crystal	symmetry	theory	remark	result
CaPbF6	R-3	GGA-PBEsol	doubtful: two programs disagree under PBEsol	ν_VRH -0.010
Cr4N	Pm-3m	r²SCAN	-	ν_VRH 0.355; polycrystalline P-wave velocity 7.820 km s⁻¹; transverse sound velocity vt of the polycrystalline aggregate 3.705 km s⁻¹; θD from elastic constants 565.1 K